Computed values

formula, symmetry, functional, result
Ag2Zn4Ga5, C2/m, DFT (r2SCAN), "electrons per atom (filled shells, Ag 4d) 9.8; band centre from the Fermi level (filled shells, Ag 4d) -5.77 eV; electrons per atom (filled shells, Zn 3d) 10; band centre from the Fermi level (filled shells, Zn 3d) -7.89 eV; electrons per atom (filled shells, Ga 4s) 1.4; band centre from the Fermi level (filled shells, Ga 4s) -6.25 eV"
C9H12BrNO3S, P-1, r2SCAN+rVV10, "electrons per atom (filled shells, N 2p) 3.5; band centre from the valence band top (filled shells, N 2p) -3.89 eV; electrons per atom (filled shells, S 3p) 1.5; band centre from the valence band top (filled shells, S 3p) -6.48 eV; electrons per atom (filled shells, Br 4p) 5.1; band centre from the valence band top (filled shells, Br 4p) -1.39 eV"